DFT results

Task: estimate the DFT-r2SCAN result for HfMnAs2 [P3m1].
Answer: density 7.22 g/cm³, energy above competing phases 145 meV/atom, cohesive energy 4.52 eV/atom and states at Fermi level 0.04 per eV per atom

Q: What does PET-MAD-S 1.6+D3(BJ) (machine-learned potential) give for ZB GaAs (+4.5% biaxial strain parallel to (001), zero out-of-plane strain)?
A: The energy relative to the unstrained cell is 38.22 meV/atom and the mean in-plane stress, positive in tension is 5.560 GPa.